Sn4Pb2STe5 (#156) / GGA-PBEsol / unit cell volume (12 atoms): 366.2 Å³ / volume per atom: 30.51 Å³
V2AgGa (#11) / MACE-MPA-0 (machine-learned potential) / volume of the conventional unit cell: 120.0 Å³ / number of formula units Z: 2
KLi2LaSb2 (#164) / r2SCAN+rVV10 / conventional cell volume: 172.3 Å³ / number of atoms in the cell: 6
K3CuNi2F9 (C2/m) / r2SCAN+U / cell volume V (30 atoms): 389.7 Å³
HfNbNiSi2 (#12) / r2SCAN meta-GGA / volume of the unit cell: 296.0 Å³ / number of formula units Z: 4
Cu3AgBr2Cl6 (#8) / rev-vdW-DF2 / unit cell volume: 553.8 Å³ / number of atoms in the cell: 24 / volume per atom: 23.07 Å³
Hf2Ti4NiSb (Pm) / CHGNet 0.3.0 (machine-learned potential) / cell volume: 144.5 Å³ / number of atoms in the cell: 8 / volume per atom: 18.06 Å³
Cu4HfS4 (I-42m) / r2SCAN meta-GGA / unit-cell volume: 327.6 Å³ / number of formula units Z: 2 / volume per atom: 18.20 Å³
Y4IrAg3 (#123) / r2SCAN+rVV10 / unit-cell volume: 179.7 Å³ / number of formula units Z: 1
V2MoRu (#225) / SCAN / cell volume: 219.0 Å³ / number of formula units Z: 4
NiCu15 (#187) / GGA-PBEsol / volume of the unit cell: 180.1 Å³ / number of formula units Z: 1
Pb2SbNbO6 (#25) / rev-vdW-DF2 / cell volume V: 162.8 Å³ / number of atoms in the cell: 10 / volume per atom: 16.28 Å³
ScSbSeTe2 (#160) / PBE+D3(BJ) / unit cell volume (hexagonal axes): 416.1 Å³ / number of atoms in the cell: 15
LaTiBiO6 (P312) / GGA-PBE / unit cell volume: 132.1 Å³ / number of formula units Z: 1
MoW2 (#139) / r2SCAN meta-GGA / cell volume V (Z = 2): 94.90 Å³ / volume per atom: 15.82 Å³
LiSi2BO6 (C2/c) / r2SCAN+rVV10 / volume of the conventional unit cell (Z = 4): 436.4 Å³ / volume per atom: 10.91 Å³